Ga4Zn3Mg2 (Fmmm, no. 69) | r2SCAN | average Bader volume of Mg 6.7 Å3 | average Bader volume of Zn 18.0 Å3 | average Bader volume of Ga 21.6 Å3
ZnIrRhFe (F-43m, no. 216) | r2SCAN | average Bader volume of Fe 9.6 Å3 | average Bader volume of Rh 15.6 Å3 | average Bader volume of Ir 18.3 Å3 | average Bader volume of Zn 9.9 Å3
Zn2PtSr2 (C2/m, no. 12) | r2SCAN | average Bader volume of Sr 21.7 Å3 | average Bader volume of Pt 31.9 Å3 | average Bader volume of Zn 27.0 Å3
AgAtCl5 (P-1, no. 2) | r²SCAN+rVV10 | average Bader volume of Ag 17.1 Å3 | average Bader volume of At 29.0 Å3 | average Bader volume of Cl 30.7 Å3
Al4Ir2CoLa (R-3m, no. 166) | r2SCAN | average Bader volume of La 24.4 Å3 | average Bader volume of Co 14.7 Å3 | average Bader volume of Ir 32.4 Å3 | average Bader volume of Al 7.8 Å3
Sn5Y8P (I-4, no. 82) | r2SCAN | average Bader volume of Y 18.0 Å3 | average Bader volume of Sn 41.8 Å3 | average Bader volume of P 34.0 Å3
Zr2YGdSb2 (I4mm, no. 107) | r²SCAN+rVV10 | average Bader volume of Gd 20.7 Å3 | average Bader volume of Y 18.1 Å3 | average Bader volume of Zr 20.3 Å3 | average Bader volume of Sb 36.4 Å3
SrPbMo2O8 (I-4m2) | r2SCAN | average Bader volume of Sr 16.8 Å3 | average Bader volume of Pb 20.6 Å3 | average Bader volume of Mo 11.2 Å3 | average Bader volume of O 18.0 Å3
HfTi2C2 (R-3m) | r2SCAN | average Bader volume of Hf 11.1 Å3 | average Bader volume of Ti 13.6 Å3 | average Bader volume of C 13.8 Å3
CrCu4S4 (I-42m, no. 121) | r2SCAN | average Bader volume of Cu 13.2 Å3 | average Bader volume of Cr 9.9 Å3 | average Bader volume of S 22.2 Å3
TaLi4N3 (Ibca, no. 73) | r2SCAN | average Bader volume of Li 3.1 Å3 | average Bader volume of Ta 12.5 Å3 | average Bader volume of N 19.5 Å3
SmCd2 (P6/mmm) | r2SCAN | average Bader volume of Sm 21.6 Å3 | average Bader volume of Cd 26.8 Å3